DFT results

crystal & space group & method & remark & result \\
\hline
orthorhombic TiNi₂Hg & Pmma & DFT-r2SCAN & - & unit-cell volume (8 atoms) 112.9 Å³; volume per atom 14.11 Å³ \\
tetragonal Ta₂Ru₃In & P4/mmm & TM & - & unit cell volume 95.35 Å³; number of atoms in the cell 6 \\
monoclinic CoRhAs₂S₂ & P2₁ & DFT-HSE06 & - & conventional cell volume (12 atoms) 181.1 Å³ \\
Ti2W & C2/m & vdW-DF3-opt2 & - & unit cell volume (12 atoms) 195.6 Å³ \\
rhombohedral GaInNSb & R3m & DFT (LDA) & - & conventional cell volume (hexagonal axes) 231.7 Å³; number of atoms in the cell 12; volume per atom 19.31 Å³ \\
TiNb2TaC4 & P2/m & MACE-MPA-0 (machine-learned potential) & - & conventional cell volume 88.39 Å³; number of atoms in the cell 8 \\
cubic Mg₆RuO₈ & Fm3̄m & DFT-r2SCAN & - & cell volume (60 atoms) 602.4 Å³ \\
tetragonal Cd₁₂Ge₁₇B₈O₅₈ & P4̄ & optB86b-vdW & - & cell volume (95 atoms) 1068 Å³ \\
HgIn & P4/mmm & DFT-r2SCAN & - & volume of the unit cell (2 atoms) 51.02 Å³ \\
monoclinic LiGeSbO₄ & P2₁ & r²SCAN+U & - & conventional cell volume 204.8 Å³; number of formula units Z 2 \\
ScHf3N5 & P21/m & DFT-r2SCAN & - & unit cell volume 234.4 Å³; number of formula units Z 2 \\
trigonal Sc₅FeN₆ & P3̄m1 & DFT-PBEsol & - & volume of the conventional unit cell (Z = 1) 124.7 Å³; volume per atom 10.39 Å³ \\
orthorhombic LaBiSe₃ & Pnma & r²SCAN+rVV10 & - & unit-cell volume 545.8 Å³; number of formula units Z 4 \\
monoclinic ScGaO₃ & C2/m & DFT-PBEsol & - & unit cell volume 235.1 Å³; number of atoms in the cell 20; volume per atom 11.76 Å³ \\
rhombohedral Ta₆CN₅ & R32 & DFT-PBEsol & - & unit-cell volume (hexagonal axes) 386.0 Å³; number of formula units Z 3 \\
Cd3Hg2STe4 & Cm & DFT-PBEsol & - & cell volume V 646.6 Å³; number of formula units Z 2 \\
tetragonal LuMgSn₂ & P4/nmm & DFT-PBEsol & - & cell volume 187.2 Å³; number of formula units Z 2 \\
tetragonal Sr₂ZnN₂ & I4/mmm & TPSS & - & cell volume V 191.9 Å³; number of formula units Z 2 \\
wurtzite GaN & P63mc & RPBE & - & unit cell volume (Z = 2) 48.12 Å³ \\
tetragonal FrCdP & P4/nmm & DFT-PBEsol & - & unit cell volume 180.2 Å³; number of formula units Z 2 \\
orthorhombic Y₆OsCdZn & Immm & DFT-r2SCAN & - & unit-cell volume (36 atoms) 972.0 Å³; volume per atom 27.00 Å³ \\
orthorhombic Sc₂ZnP & Amm2 & DFT-r2SCAN & - & unit-cell volume (8 atoms) 143.3 Å³ \\
rhombohedral Rb₂SnSe₂O₈ & R3̄m & DFT-PBEsol & - & cell volume (hexagonal axes) 624.4 Å³; number of atoms in the cell 39; volume per atom 16.01 Å³ \\
Cd2SnGeO6 & R3 & DFT-PBE & - & unit cell volume (hexagonal axes, 30 atoms) 381.9 Å³; volume per atom 12.73 Å³ \\
MnGaGe & P4/nmm & DFT-r2SCAN & - & cell volume V 94.96 Å³; number of formula units Z 2 \\
orthorhombic silver selenide (Ag₂Se) & P2₁2₁2₁ & r²SCAN+rVV10 & - & unit-cell volume (12 atoms) 235.6 Å³; volume per atom 19.63 Å³ \\
tetragonal MgAg₂SnS₄ & I4̄2m & SevenNet-l3i5 (machine-learned potential) & - & cell volume (16 atoms) 393.1 Å³ \\
monoclinic Y₃Ag₄InTe₈ & C2/m & MACE-MPA-0 (machine-learned potential) & doubtful & unit cell volume (Z = 2) 1224 Å³; volume per atom 38.25 Å³ \\
defect chalcopyrite zinc gallium selenide & - & r²SCAN+rVV10 & - & cell volume V (Z = 2) 332.1 Å³ \\
ZnScInSe4 & R3m & r²SCAN+rVV10 & - & cell volume (hexagonal axes, 21 atoms) 535.3 Å³; volume per atom 25.49 Å³ \\
tetragonal barium metatantalate (BaTa₂O₆) & P4/mmm & DFT (LDA) & - & volume of the unit cell 123.6 Å³; number of formula units Z 1 \\
rhombohedral Li₂NiCo₃O₈ & R3m & DFT-PBE & - & cell volume V (hexagonal axes) 392.7 Å³; number of atoms in the cell 42 \\